Simulation summary

wurtzite manganese monotelluride in P6_3mc by r2SCAN => ρ 4.81 g/cc, cohesive energy of the solid 3.33 eV per atom; vs measured: MnTe (P63/mmc): cohesive energy 585 kJ/mol, or 3.03 eV per atom (heats of formation); MnTe (hexagonal, P63/mmc): density 6 g/cm³ (298 K)
CsAu(IO3)4 in P1 by r2SCAN => ρ 5.27 g/cc, energy relative to the most stable decomposition products 10 meV atom⁻¹, cohesive energy of the solid 2.85 eV per atom
Cs2BaSrI6 in R3 by r2SCAN+rVV10 => ρ 3.95 g/cc, energy relative to the most stable decomposition products 60 meV atom⁻¹, cohesive energy of the solid 3.34 eV per atom
ScPdAl in Pnma by r2SCAN => ρ 5.62 g/cc, cohesive energy of the solid 4.80 eV per atom, density of states at the Fermi energy 0.45 per eV per atom
LiPt in Fd-3m by PBE => ρ 11.57 g/cc, energy relative to the most stable decomposition products 206 meV atom⁻¹, cohesive energy of the solid 3.98 eV per atom, density of states at the Fermi energy 1.15 per eV per atom
Sr2Ca6P in Fm-3m by r2SCAN => ρ 1.97 g/cc, cohesive energy of the solid 2.47 eV per atom, density of states at the Fermi energy 0.69 per eV per atom
RbNa4PbSb in R3m by r2SCAN => ρ 3.69 g/cc, energy relative to the most stable decomposition products 137 meV atom⁻¹, cohesive energy of the solid 1.80 eV per atom, density of states at the Fermi energy 0.36 per eV per atom
rutile SnO2 in P42/mnm by r2SCAN+rVV10 => ρ 6.95 g/cc, energy relative to the most stable decomposition products -549 meV atom⁻¹, cohesive energy of the solid 5.01 eV per atom; vs measured: density 7 g/cm³ (cassiterite, synthetic), cohesive energy 1381.1 kJ/mol (atomisation enthalpy at 298 K)
AgTaKr2Cl6 in Fm-3m by r2SCAN => ρ 4.01 g/cc, energy relative to the most stable decomposition products 65 meV atom⁻¹, cohesive energy of the solid 2.89 eV per atom
TiTaFe3Al in P6_3mc by r2SCAN => ρ 8.68 g/cc, cohesive energy of the solid 5.31 eV per atom, density of states at the Fermi energy 0.392 per eV per atom
RhH3 in R-3c, no spin by r2SCAN => ρ 6.42 g/cc
Y3Ru2Si3 in Cmcm by r2SCAN => ρ 5.96 g/cc, energy relative to the most stable decomposition products -7 meV atom⁻¹, cohesive energy of the solid 5.78 eV per atom, density of states at the Fermi energy 0.38 per eV per atom